| compound | space group | method | result |
|---|---|---|---|
| orthorhombic Zr$_5$CN$_4$ | Immm, #71 | r2SCAN | volume of the unit cell (20 atoms) 245.2 Å³ |
| orthorhombic Sn$_3$GeO$_8$ | Immm, #71 | r2SCAN | conventional cell volume (24 atoms) 273.1 Å³; volume per atom 11.38 Å³ |